First-principles data

Al2GeO4(OH)2 (Pna21, #33); r2SCAN; cell volume V: 374.0 Å³; number of atoms in the cell: 44
Hf3Fe2Pd (P4/mmm, #123); r2SCAN; cell volume V: 99.30 Å³; number of atoms in the cell: 6
Rh2PtIn3 (Immm, #71); r2SCAN; cell volume V (Z = 4): 404.2 Å³
LuCuSb2 (P4/nmm); r2SCAN+SOC; cell volume V: 175.5 Å³; number of atoms in the cell: 8; volume per atom: 21.94 Å³
MnFe4PdPt2 (Pmmm); PBEsol; cell volume V: 105.1 Å³; number of atoms in the cell: 8
Ga3N2As (P3m1); PBE; cell volume V: 91.84 Å³; number of formula units Z: 1; volume per atom: 15.31 Å³
Ni2O(SO4) (I41/amd, #141); PBE+U; cell volume V (Z = 4): 366.4 Å³
Sc4ZnIn3 (P4/mmm, #123); r2SCAN; cell volume V: 170.8 Å³; number of atoms in the cell: 8
PaNi2Si2 (I4/mmm, #139); r2SCAN; cell volume V: 147.9 Å³; number of atoms in the cell: 10
NbFe6Ge6 (P6/mmm, #191); PBEsol; cell volume V (Z = 1): 166.2 Å³
double perovskite Ba2ZnWO6; HSE06; cell volume V: 535.6 Å³; number of formula units Z: 4; volume per atom: 13.39 Å³
HfRuFeSi (Imm2, #44); PBEsol; cell volume V: 107.8 Å³; number of atoms in the cell: 8; volume per atom: 13.47 Å³
HfZrH4 (P4/mmm); r2SCAN (remark: doubtful: the cells may differ in a second way, such as a distortion that only some of them made, so their differences needn't come from the stated change); cell volume V: 53.41 Å³; number of atoms in the cell: 6; volume per atom: 8.902 Å³
Pt4SSe4Te3 (Pm, #6); PBE+D3(BJ); cell volume V (12 atoms): 252.7 Å³
CrTiP2N6 (C2/c, #15); r2SCAN; cell volume V: 383.6 Å³; number of formula units Z: 4
La3Si2 (P4/mbm); MS2; cell volume V: 275.2 Å³; number of formula units Z: 2